First-principles data

La4CoSn2 [P21/m]; DFT-r2SCAN (remark: metallic, and in good metals electrons carry most of the heat); bulk/shear modulus ratio 2.34; longitudinal sound velocity 3.23 km/s; shear sound velocity 1.68 km/s; average sound velocity 1.88 km/s; θ<sub>D</sub> 178 K; κ<sub>L</sub>,min 0.37 W/m-K
FeN<sub>3</sub>Sr<sub>3</sub> [P6<sub>3</sub>/m]; DFT-r2SCAN (remark: metallic, and in good metals electrons carry most of the heat); bulk/shear modulus ratio 1.67; longitudinal sound velocity 4.91 km/s; shear sound velocity 2.83 km/s; average sound velocity 3.14 km/s; θ<sub>D</sub> 351 K; κ<sub>L</sub>,min 0.83 W/m-K
Ta4PtSi [P4/mcc]; DFT-r2SCAN (remark: metallic, and in good metals electrons carry most of the heat); bulk/shear modulus ratio 2.26; longitudinal sound velocity 4.88 km/s; shear sound velocity 2.57 km/s; average sound velocity 2.87 km/s; θ<sub>D</sub> 334 K; κ<sub>L</sub>,min 0.85 W/m-K
Ga<sub>8</sub>Pt<sub>2</sub>Rh [C2/m]; DFT-r2SCAN (remark: metallic, and in good metals electrons carry most of the heat); bulk/shear modulus ratio 2.66; longitudinal sound velocity 4.03 km/s; shear sound velocity 2.01 km/s; average sound velocity 2.26 km/s; θ<sub>D</sub> 265 K; κ<sub>L</sub>,min 0.70 W/m-K
ScTi2Ni2 [P4/mbm]; DFT-r2SCAN (remark: metallic, and in good metals electrons carry most of the heat); bulk/shear modulus ratio 3.75; longitudinal sound velocity 5.59 km/s; shear sound velocity 2.48 km/s; average sound velocity 2.80 km/s; θ<sub>D</sub> 336 K; κ<sub>L</sub>,min 0.96 W/m-K
Cu<sub>4</sub>Ge<sub>2</sub>Sc<sub>3</sub> [P-62m]; DFT-r2SCAN (remark: metallic, and in good metals electrons carry most of the heat); bulk/shear modulus ratio 1.80; longitudinal sound velocity 5.65 km/s; shear sound velocity 3.20 km/s; average sound velocity 3.56 km/s; θ<sub>D</sub> 422 K; κ<sub>L</sub>,min 1.1 W/m-K
B<sub>6</sub>Nb<sub>3</sub>Ta<sub>2</sub> [Cmmm]; DFT-r2SCAN (remark: metallic, and in good metals electrons carry most of the heat); bulk/shear modulus ratio 1.32; longitudinal sound velocity 7.67 km/s; shear sound velocity 4.71 km/s; average sound velocity 5.20 km/s; θ<sub>D</sub> 701 K; κ<sub>L</sub>,min 2.0 W/m-K
Al<sub>20</sub>CaCr<sub>2</sub> [Fd-3m]; DFT-r2SCAN (remark: metallic, and in good metals electrons carry most of the heat); bulk/shear modulus ratio 1.61; longitudinal sound velocity 7.24 km/s; shear sound velocity 4.22 km/s; average sound velocity 4.68 km/s; θ<sub>D</sub> 551 K; κ<sub>L</sub>,min 1.4 W/m-K
Ba<sub>2</sub>O<sub>6</sub>TaV [I4/mmm]; r2SCAN+U; bulk/shear modulus ratio 1.63; longitudinal sound velocity 6.38 km/s; shear sound velocity 3.71 km/s; average sound velocity 4.11 km/s; θ<sub>D</sub> 517 K; κ<sub>L</sub>,min 1.4 W/m-K
Ru2TeSe3 [Pm]; r2SCAN+rVV10 (remark: metallic, and in good metals electrons carry most of the heat); bulk/shear modulus ratio 1.59; longitudinal sound velocity 3.45 km/s; shear sound velocity 2.02 km/s; average sound velocity 2.24 km/s; θ<sub>D</sub> 241 K; κ<sub>L</sub>,min 0.55 W/m-K
LaAgAuAl2 [I-4m2]; DFT-r2SCAN (remark: metallic, and in good metals electrons carry most of the heat); bulk/shear modulus ratio 2.59; longitudinal sound velocity 4.18 km/s; shear sound velocity 2.11 km/s; average sound velocity 2.36 km/s; θ<sub>D</sub> 254 K; κ<sub>L</sub>,min 0.61 W/m-K
C<sub>15</sub>H<sub>8</sub>ClFO<sub>2</sub> [P-1]; r2SCAN+rVV10; bulk/shear modulus ratio 2.91; longitudinal sound velocity 3.47 km/s; shear sound velocity 1.68 km/s; average sound velocity 1.89 km/s; θ<sub>D</sub> 258 K; κ<sub>L</sub>,min 0.80 W/m-K
GaIn<sub>2</sub>S<sub>6</sub>Y [C2/c]; r2SCAN+rVV10; bulk/shear modulus ratio 2.31; longitudinal sound velocity 4.00 km/s; shear sound velocity 2.09 km/s; average sound velocity 2.34 km/s; θ<sub>D</sub> 241 K; κ<sub>L</sub>,min 0.54 W/m-K
BaSn2As2 [R-3m]; r2SCAN+rVV10 (remark: metallic, and in good metals electrons carry most of the heat); bulk/shear modulus ratio 1.41; longitudinal sound velocity 3.85 km/s; shear sound velocity 2.33 km/s; average sound velocity 2.57 km/s; θ<sub>D</sub> 249 K; κ<sub>L</sub>,min 0.50 W/m-K
C<sub>8</sub>H<sub>8</sub>Br<sub>2</sub>F<sub>2</sub> [P2<sub>1</sub>/c]; r2SCAN+rVV10; bulk/shear modulus ratio 2.31; longitudinal sound velocity 2.76 km/s; shear sound velocity 1.45 km/s; average sound velocity 1.62 km/s; θ<sub>D</sub> 218 K; κ<sub>L</sub>,min 0.65 W/m-K
Al<sub>2</sub>IrNTi<sub>3</sub> [Fd-3m]; DFT-r2SCAN (remark: metallic, and in good metals electrons carry most of the heat); bulk/shear modulus ratio 1.64; longitudinal sound velocity 7.08 km/s; shear sound velocity 4.10 km/s; average sound velocity 4.55 km/s; θ<sub>D</sub> 569 K; κ<sub>L</sub>,min 1.5 W/m-K
ScRh2IrB [P4/mmm]; DFT-r2SCAN (remark: metallic, and in good metals electrons carry most of the heat); bulk/shear modulus ratio 2.01; longitudinal sound velocity 5.89 km/s; shear sound velocity 3.22 km/s; average sound velocity 3.59 km/s; θ<sub>D</sub> 446 K; κ<sub>L</sub>,min 1.2 W/m-K
Cd<sub>2</sub>O<sub>7</sub>Ru<sub>2</sub> [Fd-3m]; DFT-r2SCAN; bulk/shear modulus ratio 2.02; longitudinal sound velocity 6.61 km/s; shear sound velocity 3.61 km/s; average sound velocity 4.02 km/s; θ<sub>D</sub> 526 K; κ<sub>L</sub>,min 1.5 W/m-K
Bi<sub>4</sub>Hf<sub>3</sub>Pd<sub>4</sub> [I-42m]; DFT-r2SCAN; bulk/shear modulus ratio 2.67; longitudinal sound velocity 3.70 km/s; shear sound velocity 1.85 km/s; average sound velocity 2.07 km/s; θ<sub>D</sub> 214 K; κ<sub>L</sub>,min 0.49 W/m-K
AlNb<sub>6</sub>Pt [Pm-3]; DFT-r2SCAN (remark: metallic, and in good metals electrons carry most of the heat); bulk/shear modulus ratio 2.25; longitudinal sound velocity 5.73 km/s; shear sound velocity 3.02 km/s; average sound velocity 3.38 km/s; θ<sub>D</sub> 389 K; κ<sub>L</sub>,min 0.98 W/m-K
CuIrMgNb [F-43m]; DFT-r2SCAN (remark: metallic, and in good metals electrons carry most of the heat); bulk/shear modulus ratio 3.81; longitudinal sound velocity 4.84 km/s; shear sound velocity 2.13 km/s; average sound velocity 2.41 km/s; θ<sub>D</sub> 289 K; κ<sub>L</sub>,min 0.82 W/m-K
AsAuLa<sub>4</sub>Se<sub>2</sub> [P2/m]; r2SCAN+rVV10 (remark: metallic, and in good metals electrons carry most of the heat); bulk/shear modulus ratio 2.45; longitudinal sound velocity 3.90 km/s; shear sound velocity 2.00 km/s; average sound velocity 2.24 km/s; θ<sub>D</sub> 218 K; κ<sub>L</sub>,min 0.47 W/m-K
orthorhombic Ba2Cu4ErO8 [Cmmm, orthorhombic]; DFT-r2SCAN (remark: metallic, and in good metals electrons carry most of the heat); bulk/shear modulus ratio 2.34; longitudinal sound velocity 5.23 km/s; shear sound velocity 2.73 km/s; average sound velocity 3.05 km/s; θ<sub>D</sub> 384 K; κ<sub>L</sub>,min 1.1 W/m-K
Cu3SiSeS3 [Cm]; DFT-r2SCAN (remark: metallic, and in good metals electrons carry most of the heat); bulk/shear modulus ratio 2.70; longitudinal sound velocity 5.34 km/s; shear sound velocity 2.66 km/s; average sound velocity 2.98 km/s; θ<sub>D</sub> 338 K; κ<sub>L</sub>,min 0.86 W/m-K
CaGaZn [Pnma]; DFT-r2SCAN (remark: metallic, and in good metals electrons carry most of the heat); bulk/shear modulus ratio 1.38; longitudinal sound velocity 4.82 km/s; shear sound velocity 2.93 km/s; average sound velocity 3.23 km/s; θ<sub>D</sub> 351 K; κ<sub>L</sub>,min 0.79 W/m-K
AgTi<sub>2</sub>V [P4/mmm]; DFT-r2SCAN (remark: metallic, and in good metals electrons carry most of the heat); bulk/shear modulus ratio 3.23; longitudinal sound velocity 4.99 km/s; shear sound velocity 2.34 km/s; average sound velocity 2.63 km/s; θ<sub>D</sub> 308 K; κ<sub>L</sub>,min 0.83 W/m-K
Fe<sub>4</sub>PdTa [F-43m]; DFT-r2SCAN (remark: metallic, and in good metals electrons carry most of the heat); bulk/shear modulus ratio 2.01; longitudinal sound velocity 5.52 km/s; shear sound velocity 3.02 km/s; average sound velocity 3.37 km/s; θ<sub>D</sub> 425 K; κ<sub>L</sub>,min 1.2 W/m-K
PdRh<sub>2</sub>Y<sub>3</sub> [P4/mmm]; DFT-r2SCAN (remark: metallic, and in good metals electrons carry most of the heat); bulk/shear modulus ratio 3.48; longitudinal sound velocity 4.39 km/s; shear sound velocity 2.00 km/s; average sound velocity 2.26 km/s; θ<sub>D</sub> 246 K; κ<sub>L</sub>,min 0.63 W/m-K
AgPdSe2 [R-3m]; DFT-r2SCAN (remark: metallic, and in good metals electrons carry most of the heat); bulk/shear modulus ratio 4.00; longitudinal sound velocity 3.83 km/s; shear sound velocity 1.66 km/s; average sound velocity 1.87 km/s; θ<sub>D</sub> 207 K; κ<sub>L</sub>,min 0.55 W/m-K
CrNiRuRh [Pmmm]; DFT-r2SCAN (remark: metallic, and in good metals electrons carry most of the heat); bulk/shear modulus ratio 1.68; longitudinal sound velocity 5.90 km/s; shear sound velocity 3.40 km/s; average sound velocity 3.77 km/s; θ<sub>D</sub> 479 K; κ<sub>L</sub>,min 1.3 W/m-K
GaPt<sub>2</sub>ScSr [I-4m2]; DFT-r2SCAN (remark: metallic, and in good metals electrons carry most of the heat); bulk/shear modulus ratio 3.38; longitudinal sound velocity 3.81 km/s; shear sound velocity 1.76 km/s; average sound velocity 1.98 km/s; θ<sub>D</sub> 213 K; κ<sub>L</sub>,min 0.53 W/m-K
Cr<sub>2</sub>O<sub>6</sub>ScV [R3]; r2SCAN+U; bulk/shear modulus ratio 2.19; longitudinal sound velocity 8.55 km/s; shear sound velocity 4.56 km/s; average sound velocity 5.09 km/s; θ<sub>D</sub> 697 K; κ<sub>L</sub>,min 2.1 W/m-K